Simulation summary

At the r2SCAN level, AgHgAsO4 (Fdd2) shows a bulk modulus K of 69 GPa.
According to r2SCAN, YbGaAl (P6_3/mmc) has a wavelength of the reflectance dip of 740 nm and a reflectivity at the bottom of the spectral dip of 47 %.
According to r2SCAN, Sr3Si2B6O16 (P-1) (at 600 K) has a median free path of the heat carriers of 12 nm, a κ-weighted median phonon speed of 3.3 km/s and a median heat-carrier lifetime of 3.6 ps.
According to r2SCAN, Ag2Au3Ga2 (C2/m) has a spectral reflectance R(λ) at 450 nm of 70 %, a spectral reflectance R(λ) at 550 nm of 74 %, a spectral reflectance R(λ) at 633 nm of 76 % and a spectral reflectance R(λ) at 650 nm of 76 %.
According to r2SCAN, SrCaSn (P4/nmm) has an energy above the ground-state hull of 55 meV/atom, an E_coh of 3.13 eV/atom, a ρ of 3.78 g/cm³ and a spin-orbit-corrected formation energy per atom of -0.754 eV/atom.
According to r2SCAN+U, TlVCl2F (P4/mmm) has an average electron effective mass of 0.31 m₀.
At the r2SCAN level, Sc3Au2Sn3 (P-62m) shows a n(Sn 5p) per atom summed over filled states of 3.0 and a normalized first moment of the occupied Sn 5p projected density of states about E_F of -3.13 eV.
According to r2SCAN, BiNbO4 (P-1) has a phonon frequency ω of the mode with the highest Raman intensity of 686 cm-1, an area percentage of the strongest Raman peak of 15, a Raman efficiency of the strongest peak of 940 ×10⁻⁹ per cm per sr, a Raman efficiency summed over all modes of 6400 ×10⁻⁹ per cm per sr and an average electronic dielectric constant of 5.74.
At the r2SCAN level, TiVMoZn (P4mm) shows a ρλ along the worst axis of 24.0 ×10⁻¹⁶ Ω m².
According to r2SCAN, MgZr (Pmmn) has an avg. Bader vol. (Mg) of 15.2 Å3 and an avg. Bader vol. (Zr) of 30.9 Å3.
At the r2SCAN level, Rb2KHgF6 (P-1) shows an electron density-of-states effective mass of 5.4 m₀, a conduction-band effective DOS at 300 K of 3.1e+20 cm^-3, a gap to the next-higher conduction band in the same spin channel of 4.07 eV, an energy separation to the opposite-spin conduction band minimum of 3.89 eV, an effective hole mass of 3.4 m₀ and a density-of-states mass m_d* for holes of 8.2 m₀.
According to r2SCAN, GdNiAl4 (Cmcm) has a second-order elastic constant C11 of 191 GPa, a second-order elastic constant C12 of 43.0 GPa, a second-order elastic constant C13 of 74.3 GPa, a second-order elastic constant C22 of 193 GPa, a second-order elastic constant C23 of 53.1 GPa and a second-order elastic constant C33 of 153 GPa.
According to r2SCAN, a defect pair of a substitutional Ga impurity at the Zr site and a substitutional Ge impurity at the Zr site in monoclinic ZrO2 (remark: a level of Ga_Zr–Ge_Zr may be missing) has a lowest energy found at a separation of 4.56 Å relative to the nearest-neighbor pair (charge state -1) of 0.24 eV.
At the PBEsol+D3(BJ) level, CsGeO6I (P312) shows an elastic stiffness constant C33 of 67.69 GPa, an elastic stiffness constant C44 of 15.64 GPa, a Hill-averaged Poisson ratio of 0.297, a longitudinal acoustic velocity (polycrystalline average) of 4.555 km/s, a polycrystalline shear wave velocity of 2.447 km/s and a θ_D from elastic constants of 320.4 K.
According to r2SCAN shifted to the HSE06 gap, RaCaOsO6 (P312) has a calculated absorption edge offset above E_g of 0.33 eV, a direct absorption edge (α = 10 μm⁻¹) of 2.99 eV, an α_direct at λ = 589 nm of 0.00 per μm and a photovoltaic efficiency limit of a 0.5 μm film from direct optical transitions of 7.6 %.
According to PBEsol+DMFT, the (100) surface of VWRu (P4/nmm) (7.6 Å film) has a largest local d moment surviving at long times in the paramagnet of 0.310 μ_B, a max. d-shell μ_inst of 1.894 μ_B and a quasiparticle mass renormalisation of 1.173.